Computed values

Q: What does r²SCAN give for Nb5TaC6 in C2/m (remark: metallic, and in good metals electrons carry most of the heat)?
A: The Pugh's ductility index (B/G) is 1.46, the compressional wave velocity is 8.28 km/s, the shear sound velocity is 4.96 km/s, the mean acoustic wave velocity is 5.48 km/s, the Debye characteristic temperature is 729 K and the minimal lattice thermal conductivity (k_min) is 2.0 W m-1 K-1.

Task: estimate the r2SCAN+U result for Fe2MgBiO6 in R3.
Answer: zz component of the Bi electric-field-gradient tensor in its principal axis system 6.41 ×10²¹ V/m², bismuth electric field gradient (EFG) asymmetry parameter 0.00, Bi NQCC (absolute value) 65.4 MHz, highest pure quadrupole resonance frequency of bismuth 10.9 MHz, zz component of the Mg electric-field-gradient tensor in its principal axis system 0.52 ×10²¹ V/m² and magnesium electric field gradient (EFG) asymmetry parameter 0.00

Task: estimate the r²SCAN result for MoCoB in Pnma.
Answer: ε′(633 nm) 0.28 and imaginary relative permittivity (2nk) at 633 nm 36

Q: What does r²SCAN give for Zn4CuSc in Pmma?
A: The color coordinate L* is 81, the a* value is 0.00, the b* value is 1 and the C* (CIELAB color) is 2.

Task: estimate the r²SCAN result for Mn3LaSi2 in C2/m.
Answer: mean Bader charge on lanthanum atoms 1.45 e, mean Bader charge on manganese atoms 0.29 e and mean Bader charge on silicon atoms -1.16 e

Q: What does rVV10 give for Ba3Bi2Se6 in R-3m?
A: The average volume per atom is 33.5 Å³ per atom.

Q: What does r²SCAN give for Al5RuNi4 in P4/mmm?
A: The ρλ figure of merit along the worst transport axis is 15.8 ×10⁻¹⁶ Ω m².

Q: What does HSE06 with spin–orbit coupling give for n-type conduction in vacancy-ordered layered perovskite caesium bismuth bromide?
A: The 300 K Seebeck coefficient when doped to 1e+18 carriers per cubic centimeter is -453 uV/K, the 300 K Seebeck coefficient when doped to 1e+19 carriers per cubic centimeter is -260 uV/K, the 300 K Seebeck coefficient when doped to 1e+20 carriers per cubic centimeter is -106 uV/K and the 300 K Seebeck coefficient when doped to 1e+21 carriers per cubic centimeter is -21 uV/K.

Q: What does r²SCAN give for RhMo5V6 in Immm?
A: The σ_abs/V for a small spherical nanoparticle in water at λ = 400–700 nm is 9.7 μm²/μm³ and the σ_abs/V for a small spherical nanoparticle in water at λ = 700–1350 nm is 3.3 μm²/μm³.

Task: estimate the r²SCAN result for InRhY2 in P4/mmm.
Answer: partial DOS of Y 4d states at EF per eV and Y atom 0.41, partial DOS of Rh 4d states at EF per eV and Rh atom 0.70, partial DOS of In 5s states at EF per eV and In atom 0.055 and partial DOS of In 5p states at EF per eV and In atom 0.38

Q: What does r2SCAN+rVV10 with HSE06 band edges give for Se on Zn's site in HgZnSe2 in I-42d (in the growth that favours it most) (remark: further charges may be stable)?
A: The midgap formation energy is 1.53 eV.

Q: What does HSE06 with spin–orbit coupling give for hole-type charge carriers in Cr2PtO8 in C2/m?
A: The (S²σ/τ)_max at T = 300 K is 16 ×10¹⁰ W/(m K² s), the (S²σ/τ)_max at T = 600 K is 26 ×10¹⁰ W/(m K² s) and the (S²σ/τ)_max at T = 900 K is 27 ×10¹⁰ W/(m K² s).

Q: What does r2SCAN+rVV10 with HSE06 band edges give for N on Se's site in La3CuSnSe7 in P63 (site 2b at 1/3 2/3 0.19, in the growth that favours it most) (remark: further charges may be stable)?
A: The midgap formation energy is 2.46 eV.

Q: What does HSE06 give for FeTaF6 in Fm-3m (-1% uniaxial strain along [001])?
A: The magnetic moment per atom is 0.38 μB per atom.

Q: What does r²SCAN give for Zn3AuY4 in P4/mmm?
A: The C11 is 109 GPa, the C12 is 54.1 GPa, the C13 is 52.1 GPa, the C33 is 105 GPa, the C44 is 46.1 GPa and the C66 is 48.0 GPa.

Task: estimate the r²SCAN result for YZnInS3 in Cmcm.
Answer: zz component of the Y electric-field-gradient tensor in its principal axis system 4.28 ×10²¹ V/m², yttrium electric field gradient (EFG) asymmetry parameter 0.28, zz component of the Zn electric-field-gradient tensor in its principal axis system -3.88 ×10²¹ V/m², zinc electric field gradient (EFG) asymmetry parameter 0.09, Zn NQCC (absolute value) 11.4 MHz and highest pure quadrupole resonance frequency of zinc 3.43 MHz

Q: What does r2SCAN+rVV10 give for Pm-3m LaZn(110) on Fm-3m HoS(100)?
A: The work of interfacial separation is 1.21 J m⁻², the shortest interatomic distance across the interface is 2.95 Å and the Φ(LaZn) − Φ(HoS) is 0.792 eV.

Task: estimate the r2SCAN+rVV10 result for the 237Np Mössbauer spectrum of Np3Te4 in I-43d.
Answer: Np Mössbauer shift δ (w.r.t. NpAl2) 32 mm/s

Task: estimate the r²SCAN result for In2Pd4Sr3 in C2/m.
Answer: G 21.7 GPa, Young's modulus (Y) 57.9 GPa, ν 0.33, calculated density 6.74 g/cm3, bulk modulus (K) 56.4 GPa and elastic anisotropy (universal index) 0.37

Q: What does r²SCAN give for In9Zn4Sc11 in Cmmm?
A: The electronic density of states at the Fermi level N(EF) is 0.51 per eV per atom.

Q: What does r²SCAN give for HfTbNa3O5 in P2/c (remark: 4f levels left out)?
A: The computed minimum vertical gap between the valence and conduction bands is 4.94 eV.

Q: What does r²SCAN give for Au4Cr in I4/m?
A: The vibrational Helmholtz free energy at 50 K is 18 meV atom⁻¹, the vibrational Helmholtz free energy at 100 K is 11 meV atom⁻¹, the vibrational Helmholtz free energy at 200 K is -19 meV atom⁻¹, the vibrational Helmholtz free energy at 298 K is -60 meV atom⁻¹, the vibrational Helmholtz free energy at 600 K is -231 meV atom⁻¹ and the vibrational Helmholtz free energy at 1000 K is -517 meV atom⁻¹.

Q: What does r2SCAN with spin–orbit coupling give for n-type conduction in CuSbAs2 in I-42d (remark: The undoped crystal's own electrons and holes change the coefficient by 10 μV/K or more up to 10²⁰ per cm³ at 300 K, up to 10²⁰ at 600 K and up to 10²¹ at 900 K, and the second set's often at heavier doping and lower temperature too. Those values, of which some even have their sign reversed, hang on the overlap, and on giving electrons and holes the same relaxation time. r2SCAN can close a real gap. HSE06 gives these bands no gap)?
A: The 600 K Seebeck coefficient when doped to 1e+18 carriers per cubic centimeter is 0 uV/K, the 600 K Seebeck coefficient when doped to 1e+19 carriers per cubic centimeter is -1 uV/K, the 600 K Seebeck coefficient when doped to 1e+20 carriers per cubic centimeter is -18 uV/K and the 600 K Seebeck coefficient when doped to 1e+21 carriers per cubic centimeter is -64 uV/K.

Task: estimate the r²SCAN result for body-centered cubic vanadium metal.
Answer: G 30 GPa and Young's modulus (Y) 86 GPa
Experiment gives it a shear modulus of 46.4 GPa and a Young's modulus of 128 GPa (bcc).

Task: estimate the r²SCAN result for Mg2Ni2Sn in C2/c.
Answer: shortest Ni–Ni bond length 2.34 Å, first-neighbor distance r(Ni–Sn) 2.49 Å and first-neighbor distance r(Mg–Ni) 2.77 Å

Task: estimate the r2SCAN with HSE06's shift result for non-crystalline B-Si-Y-O (cation ratio B:Si:Y = 55:24:21) (remark: a learned potential made the glass).
Answer: computed optical band gap (Tauc) 6.783 eV and index of refraction at 633 nm 1.632

Task: estimate the r2SCAN+rVV10 result for a neutral V_Se center in CoRb2Se2 in Ibam (supercell size: 30 atoms) (remark: not the ground state).
Answer: computed width of the largest electronic gap close to EF 0.830 eV and computed gap between the highest occupied and lowest unoccupied levels 0.830 eV

Task: estimate the r2SCAN+rVV10 result for Nd3CuSnSe7 in P63.
Answer: ΔHf -1.55 eV per atom

Q: What does PBEsol give for AuAs in P21/m (on the lattice of AuSb)?
A: The electronic DOS in a window of about ±0.2 eV centered on the Fermi energy is 0.444 states/eV per atom and the average electron speed at the Fermi level is 6.851 10⁵ m/s.

Task: estimate the PBEsol result for NiTaHfSi3 in Amm2.
Answer: lowest optical phonon frequency at Γ (imaginary shown as negative) 122.2 cm⁻¹

Task: estimate the HSE06 result for a (101)-oriented Sn2Cu4Sr surface in I4/mcm (slab thickness = 8.4 Å).
Answer: electronic DOS in a window of about ±0.2 eV centered on the Fermi energy 0.303 states/eV per atom

Q: What does r2SCAN with HSE06 band edges give for a C_P center in wurtzite boron monophosphide (in the growth environment that most promotes this defect)?
A: The formation energy at the VBM for charge state 0 is 2.20 eV and the formation energy at the VBM for charge state -1 is 2.28 eV.